Computed values

formula, symmetry, system, functional, remark, occupied surface-state level above the bulk VBM [eV], unoccupied surface-state position below the conduction band edge [eV], half the trace of the surface stress tensor (tensile positive) [N/m]
monoclinic Nd1 O6 Sb1 Sr2, P2_1/c, "(10-1) surface, top layer O, then O and O", r²SCAN, 4f levels left out, 0.36, 1.10, 1.6
SrCuTeF, P4/nmm, "(101) surface, ending in Sr over CuF", r²SCAN, -, 0.19, 0.45, 0.0